DFT results

According to DFT (PBE), the thallium gallium fluoride Tl3GaF6 [P-31c, no. 163] has a unit cell volume (Z = 2) of 428.6 Å³.
At the DFT-LDA level, Cu2GeSe3 [Cmc21, no. 36] shows a unit cell volume (Z = 4) of 497.2 Å³.
At the SevenNet-l3i5 (machine-learned potential) level, MgYCoCu3 intermetallic [R3m, no. 160] shows a unit cell volume (hexagonal axes, 18 atoms) of 275.4 Å³ and a volume per atom of 15.30 Å³.
According to WC, the silver lithium indium selenide AgLiIn2Se4 [I-4, no. 82] has a unit cell volume (16 atoms) of 425.6 Å³ and a volume per atom of 26.60 Å³.